DFT results

Task: estimate the GW (G0W0@r²SCAN) result for thortveitite-type indium disilicate.
Answer: calculated band gap 5.71 eV

Task: estimate the BLYP result for CsGeB3O7 (space group Pna21).
Answer: calculated band gap 4.38 eV
Experiment gives it a band gap of 5.76 eV.

Q: What does PBEsol give for Pt2 Y3 Zn1 (space group No. 123) (on the lattice of Y3Co2Zn)?
A: The calculated band gap is 0.00 eV.

Q: What does HSE06 give for CsAuSe3 (space group C2/c)?
A: The calculated band gap is 1.51 eV.

Q: What does B3LYP give for Cu8 S12 Si3 Sn1 (space group No. 1)?
A: The calculated band gap is 1.89 eV.

Q: What does r2SCAN give for YPd2Ga (space group R-3m)?
A: The calculated band gap is 0.00 eV.

Q: What does HSE06 give for CuSi2 (space group Fm-3m)?
A: The calculated band gap is 0.00 eV.

Task: estimate the HSE06 result for tungsten dioxide (space group No. 62) (remark: doubtful).
Answer: calculated band gap 0.57 eV

Q: What does HSE06 give for LiBeN (space group P21/c)?
A: The calculated band gap is 3.92 eV.

Q: What does HSE06 give for Mg1 O3 Pt1 (space group No. 161)?
A: The calculated band gap is 2.82 eV.

Task: estimate the HSE06 result for Ca7 Nb1 O32 Sn16 (space group No. 8).
Answer: calculated band gap 1.18 eV

Q: What does HSE06 give for the (0001) facet of Pt6 Si1 Y2 (space group No. 166) (5.8 Å film)?
A: The calculated band gap is 0.00 eV.

Q: What does HSE06 give for Rb3 S2 Te1 (space group No. 189)?
A: The calculated band gap is 1.26 eV.

Task: estimate the r²SCANh result for Ba7 Cu1 Nb16 O48 (space group No. 6).
Answer: calculated band gap 2.51 eV

Task: estimate the SCAN result for Ge3As4 (space group P63/m).
Answer: calculated band gap 0.00 eV

Task: estimate the r2SCAN result for Co2 Sb2 Ta1 Y1 (space group No. 31).
Answer: calculated band gap 1.05 eV